the a-Si0.9Ca0.1O1.9/4H-SiC interface was studied in r²SCAN with hybrid band edges (remark: a learned potential made the glass; this method failed a lab check: barrier for electrons), where its electron barrier equals 2.841 eV.
HfGe on ZnTe(110) was studied in r²SCAN with HSE06 band edges (remark: this method failed its lab check), where its electron barrier equals 0.93 eV and its hole barrier equals 1.02 eV.
the Bi(0001)/Al2O3(0001) (corundum structure) interface was studied in r²SCAN+rVV10 with HSE06 band edges, where its electron barrier equals 5.16 eV.
Within r²SCAN with HSE06 band edges, the AlP(001)/Y interface (remark: this method failed a lab check: a barrier's change between two contacts on one III–V crystal; this method failed a lab check: a barrier's change between two nitrides or other such compounds on Si or Ge) is found to have an electron barrier of 0.09 eV and a hole barrier of 2.17 eV.
Within HSE06 hybrid DFT, W-for-Ti substitution at the C49-TiSi2(131)//Si(111) interface (sheet concentration of 1.3×10¹⁴ atoms/cm²) (remark: an idealized interface; the same calculation in r2SCAN failed its lab check) is found to have an electron barrier of 0.86 eV and a hole barrier of 0.29 eV.
the Tl(0001)/CaO(001) (rock salt type) interface was studied in r²SCAN+rVV10 with HSE06 band edges, where its electron barrier equals 2.74 eV.
the 3C-SiC(001)/IrSi interface was studied in r²SCAN with HSE06 band edges (remark: this method failed its lab check), where its electron barrier equals 0.56 eV and its hole barrier equals 1.66 eV.
a film of Pm-3m TmAu(100) on Im-3 IrP3(100) was studied in r²SCAN+rVV10 with HSE06 band edges (remark: this method failed a lab check: a barrier's change between two metals on one substrate; 4f levels left out), where its electron barrier equals 1.08 eV and its hole barrier equals -0.384 eV.
a film of Fm-3m Pd(110) on Fm-3m ThO2(111) was studied in r²SCAN+rVV10 with HSE06 band edges (remark: this method failed a lab check: a barrier's change between two metals on one substrate), where its electron barrier equals 2.94 eV and its hole barrier equals 3.09 eV.
Within r²SCAN with HSE06 band edges, Hf5Si3 on Si(110), with segregated As (remark: this method failed its lab check) is found to have an electron barrier of 0.17 eV and a hole barrier of 0.95 eV.
Within r²SCAN+rVV10 with HSE06 band edges, the Cu(001)/Hf-terminated SrHfO3(010) (orthorhombic perovskite type) interface is found to have an electron barrier of 2.39 eV.
the AlGaSb2(001)/Tl interface was studied in r²SCAN with HSE06 band edges (remark: this method failed a lab check: a barrier's change between two contacts on one III–V crystal; this method failed a lab check: a barrier's change between two nitrides or other such compounds on Si or Ge), where its electron barrier equals 0.65 eV and its hole barrier equals 0.19 eV.